Computed values

intermetallic Sc3Ni3Zn8 [Immm]
functional: r2SCAN meta-GGA
energy above the hull (EAH): 52 meV per atom
E_coh per atom: 3.03 eV per atom
electronic DOS g(EF): 0.53 per eV per atom
unrenormalized Sommerfeld coefficient γ0: 17.5 mJ/(mol K²)
theoretical density: 6.55 g/cm³

intermetallic Sr2AgAu2 [P4/mbm]
functional: r2SCAN meta-GGA
energy above the hull (EAH): 42 meV per atom
E_coh per atom: 3.29 eV per atom
electronic DOS g(EF): 0.32 per eV per atom
unrenormalized Sommerfeld coefficient γ0: 3.80 mJ/(mol K²)
theoretical density: 8.28 g/cm³
formation energy E_f calculated with spin–orbit coupling (SOC): -0.623 eV per atom

NiAl8 [I4/mmm]
functional: r2SCAN meta-GGA
energy above the hull (EAH): 84 meV per atom
E_coh per atom: 3.81 eV per atom
electronic DOS g(EF): 0.41 per eV per atom
unrenormalized Sommerfeld coefficient γ0: 8.73 mJ/(mol K²)
theoretical density: 3.37 g/cm³

V6MnIn [Pm-3]
functional: r2SCAN meta-GGA
energy above the hull (EAH): 95 meV per atom
E_coh per atom: 4.19 eV per atom
electronic DOS g(EF): 0.60 per eV per atom
unrenormalized Sommerfeld coefficient γ0: 11.28 mJ/(mol K²)
theoretical density: 6.99 g/cm³

intermetallic Y2NiAg [P21/m]
functional: r2SCAN meta-GGA
energy above the hull (EAH): 44 meV per atom
E_coh per atom: 4.24 eV per atom
electronic DOS g(EF): 0.63 per eV per atom
unrenormalized Sommerfeld coefficient γ0: 5.92 mJ/(mol K²)
theoretical density: 6.40 g/cm³

Cr2AsN [Pmmn]
functional: r2SCAN meta-GGA
energy above the hull (EAH): 188 meV per atom
E_coh per atom: 4.10 eV per atom
electronic DOS g(EF): 0.15 per eV per atom
unrenormalized Sommerfeld coefficient γ0: 1.44 mJ/(mol K²)
theoretical density: 6.50 g/cm³

manganese chromium telluride MnCrTe4 [P2/m]
functional: r2SCAN+rVV10
energy above the hull (EAH): 0.0 meV per atom
E_coh per atom: 3.28 eV per atom
electronic DOS g(EF): 0.32 per eV per atom
unrenormalized Sommerfeld coefficient γ0: 4.50 mJ/(mol K²)
theoretical density: 6.50 g/cm³
formation energy E_f calculated with spin–orbit coupling (SOC): -0.408 eV per atom

yttrium ruthenium silicide Y2Ru3Si5 [P4/mnc]
functional: r2SCAN meta-GGA
energy above the hull (EAH): 0.0 meV per atom
E_coh per atom: 5.94 eV per atom
electronic DOS g(EF): 0.24 per eV per atom
unrenormalized Sommerfeld coefficient γ0: 5.6 mJ/(mol K²)
theoretical density: 6.43 g/cm³

intermetallic MnIr5Al6 [Cmmm]
functional: r2SCAN meta-GGA
energy above the hull (EAH): 41 meV per atom
E_coh per atom: 5.93 eV per atom
electronic DOS g(EF): 0.19 per eV per atom
unrenormalized Sommerfeld coefficient γ0: 5.3 mJ/(mol K²)
theoretical density: 12.32 g/cm³
formation energy E_f calculated with spin–orbit coupling (SOC): -0.880 eV per atom

Y2RuAuC [P4/mmm]
functional: r2SCAN meta-GGA
energy above the hull (EAH): 0.0 meV per atom
E_coh per atom: 5.75 eV per atom
electronic DOS g(EF): 0.45 per eV per atom
unrenormalized Sommerfeld coefficient γ0: 5.25 mJ/(mol K²)
theoretical density: 8.48 g/cm³
formation energy E_f calculated with spin–orbit coupling (SOC): -0.643 eV per atom

intermetallic Fe2Pd5Au5 [C2/m]
functional: r2SCAN meta-GGA
energy above the hull (EAH): 44 meV per atom
E_coh per atom: 4.01 eV per atom
electronic DOS g(EF): 0.52 per eV per atom
unrenormalized Sommerfeld coefficient γ0: 14.6 mJ/(mol K²)
theoretical density: 14.41 g/cm³
formation energy E_f calculated with spin–orbit coupling (SOC): -0.107 eV per atom

lanthanum scandium telluride LaScTe2 [R3m]
functional: r2SCAN+rVV10
energy above the hull (EAH): 38 meV per atom
E_coh per atom: 4.93 eV per atom
electronic DOS g(EF): 0.44 per eV per atom
unrenormalized Sommerfeld coefficient γ0: 4.12 mJ/(mol K²)
theoretical density: 6.22 g/cm³
formation energy E_f calculated with spin–orbit coupling (SOC): -1.557 eV per atom

titanium oxide Ti4O [Pmmm]
functional: r2SCAN meta-GGA
energy above the hull (EAH): 16 meV per atom
E_coh per atom: 5.53 eV per atom
electronic DOS g(EF): 0.66 per eV per atom
unrenormalized Sommerfeld coefficient γ0: 7.80 mJ/(mol K²)
theoretical density: 4.88 g/cm³

intermetallic MnPt2Ag [P4/mmm]
functional: r2SCAN meta-GGA
energy above the hull (EAH): 41 meV per atom
E_coh per atom: 4.77 eV per atom
electronic DOS g(EF): 0.40 per eV per atom
unrenormalized Sommerfeld coefficient γ0: 3.80 mJ/(mol K²)
theoretical density: 14.86 g/cm³
formation energy E_f calculated with spin–orbit coupling (SOC): -0.383 eV per atom

intermetallic Fe2Co8Rh [C2/m]
functional: r2SCAN meta-GGA
energy above the hull (EAH): 99 meV per atom
E_coh per atom: 4.77 eV per atom
electronic DOS g(EF): 0.72 per eV per atom
unrenormalized Sommerfeld coefficient γ0: 18.6 mJ/(mol K²)
theoretical density: 9.08 g/cm³

silver gold antimonide Ag2Au4Sb [I4/mmm]
functional: r2SCAN meta-GGA
energy above the hull (EAH): 125 meV per atom
E_coh per atom: 3.08 eV per atom
electronic DOS g(EF): 0.34 per eV per atom
unrenormalized Sommerfeld coefficient γ0: 5.60 mJ/(mol K²)
theoretical density: 13.84 g/cm³
formation energy E_f calculated with spin–orbit coupling (SOC): 0.067 eV per atom

intermetallic V5WMo2 [Pbam]
functional: r2SCAN meta-GGA
energy above the hull (EAH): 81 meV per atom
E_coh per atom: 5.34 eV per atom
electronic DOS g(EF): 0.78 per eV per atom
unrenormalized Sommerfeld coefficient γ0: 14.80 mJ/(mol K²)
theoretical density: 9.20 g/cm³
formation energy E_f calculated with spin–orbit coupling (SOC): -0.013 eV per atom

Ca6As2PS [P21/c]
functional: r2SCAN+rVV10
energy above the hull (EAH): 110 meV per atom
E_coh per atom: 4.04 eV per atom
electronic DOS g(EF): 0.16 per eV per atom
unrenormalized Sommerfeld coefficient γ0: 3.8 mJ/(mol K²)
theoretical density: 2.76 g/cm³

intermetallic Mg4InSn5 [P4/mmm]
functional: r2SCAN meta-GGA
energy above the hull (EAH): 119 meV per atom
E_coh per atom: 2.59 eV per atom
electronic DOS g(EF): 0.44 per eV per atom
unrenormalized Sommerfeld coefficient γ0: 10.4 mJ/(mol K²)
theoretical density: 5.50 g/cm³
formation energy E_f calculated with spin–orbit coupling (SOC): -0.034 eV per atom

holmium nickel phosphide HoNi4P2 [P42/mnm]
functional: r2SCAN meta-GGA
energy above the hull (EAH): 3 meV per atom
electronic DOS g(EF): 0.70 per eV per atom
unrenormalized Sommerfeld coefficient γ0: 11.62 mJ/(mol K²)
theoretical density: 8.69 g/cm³

yttrium tantalum germanide YTaGe [P4/nmm]
functional: r2SCAN meta-GGA
energy above the hull (EAH): 4 meV per atom
E_coh per atom: 6.02 eV per atom
electronic DOS g(EF): 0.31 per eV per atom
unrenormalized Sommerfeld coefficient γ0: 2.16 mJ/(mol K²)
theoretical density: 8.98 g/cm³
formation energy E_f calculated with spin–orbit coupling (SOC): -0.696 eV per atom

intermetallic MnFe14Ga [Cmmm]
functional: r2SCAN meta-GGA
energy above the hull (EAH): 37 meV per atom
E_coh per atom: 4.46 eV per atom
electronic DOS g(EF): 0.71 per eV per atom
unrenormalized Sommerfeld coefficient γ0: 26.9 mJ/(mol K²)
theoretical density: 7.87 g/cm³

strontium ruthenium oxide SrRu2O8 [R-3]
functional: r2SCAN meta-GGA
energy above the hull (EAH): 84 meV per atom
E_coh per atom: 4.66 eV per atom
electronic DOS g(EF): 0.57 per eV per atom
unrenormalized Sommerfeld coefficient γ0: 14.7 mJ/(mol K²)
theoretical density: 3.97 g/cm³

thallium copper palladium bromide Tl3Cu2PdBr8 [P-3m1]
functional: r2SCAN+rVV10
energy above the hull (EAH): 57 meV per atom
E_coh per atom: 2.85 eV per atom
electronic DOS g(EF): 0.29 per eV per atom
unrenormalized Sommerfeld coefficient γ0: 9.5 mJ/(mol K²)
theoretical density: 6.04 g/cm³
formation energy E_f calculated with spin–orbit coupling (SOC): -0.550 eV per atom

intermetallic Cr2CoRu [Immm]
functional: r2SCAN meta-GGA
energy above the hull (EAH): 126 meV per atom
E_coh per atom: 4.37 eV per atom
electronic DOS g(EF): 0.93 per eV per atom
unrenormalized Sommerfeld coefficient γ0: 8.76 mJ/(mol K²)
theoretical density: 8.53 g/cm³

intermetallic HfIrAu [I4mm]
functional: r2SCAN meta-GGA
energy above the hull (EAH): 99 meV per atom
E_coh per atom: 6.30 eV per atom
electronic DOS g(EF): 0.44 per eV per atom
unrenormalized Sommerfeld coefficient γ0: 3.09 mJ/(mol K²)
theoretical density: 17.99 g/cm³
formation energy E_f calculated with spin–orbit coupling (SOC): -0.679 eV per atom

barium palladium antimonide Ba2Pd5Sb [I4mm]
functional: r2SCAN meta-GGA
energy above the hull (EAH): 76 meV per atom
E_coh per atom: 4.02 eV per atom
electronic DOS g(EF): 0.48 per eV per atom
unrenormalized Sommerfeld coefficient γ0: 8.96 mJ/(mol K²)
theoretical density: 7.73 g/cm³
formation energy E_f calculated with spin–orbit coupling (SOC): -0.624 eV per atom

Ca4PdPt [C2/c]
functional: r2SCAN meta-GGA
energy above the hull (EAH): 72 meV per atom
E_coh per atom: 3.64 eV per atom
electronic DOS g(EF): 0.43 per eV per atom
unrenormalized Sommerfeld coefficient γ0: 6.06 mJ/(mol K²)
theoretical density: 4.56 g/cm³
formation energy E_f calculated with spin–orbit coupling (SOC): -0.599 eV per atom

nickel indium selenide Ni2InSe3 [P-3m1]
functional: r2SCAN meta-GGA
energy above the hull (EAH): 56 meV per atom
E_coh per atom: 3.62 eV per atom
electronic DOS g(EF): 0.31 per eV per atom
unrenormalized Sommerfeld coefficient γ0: 4.38 mJ/(mol K²)
theoretical density: 6.82 g/cm³

zirconium palladium copper silicide ZrPdCuSi2 [I-4m2]
functional: r2SCAN meta-GGA
energy above the hull (EAH): 0.0 meV per atom
E_coh per atom: 5.30 eV per atom
electronic DOS g(EF): 0.26 per eV per atom
unrenormalized Sommerfeld coefficient γ0: 3.10 mJ/(mol K²)
theoretical density: 7.02 g/cm³

intermetallic Co3Ni12Ga [P4/mmm]
functional: r2SCAN meta-GGA
energy above the hull (EAH): 21 meV per atom
E_coh per atom: 4.61 eV per atom
electronic DOS g(EF): 0.88 per eV per atom
unrenormalized Sommerfeld coefficient γ0: 33.3 mJ/(mol K²)
theoretical density: 9.19 g/cm³

intermetallic YPd7Au4 [P-1]
functional: r2SCAN meta-GGA
energy above the hull (EAH): 13 meV per atom
E_coh per atom: 4.24 eV per atom
electronic DOS g(EF): 0.30 per eV per atom
unrenormalized Sommerfeld coefficient γ0: 8.5 mJ/(mol K²)
theoretical density: 13.59 g/cm³
formation energy E_f calculated with spin–orbit coupling (SOC): -0.371 eV per atom